With r2SCAN, we obtain for Ca2YZn4Si4 (Immm) a density of electronic states at ε_F of 0.32 per eV per atom.
With r2SCAN, we obtain for Ca2Pd4SnSb3 (P-4m2) a density of electronic states at ε_F of 0.50 per eV per atom.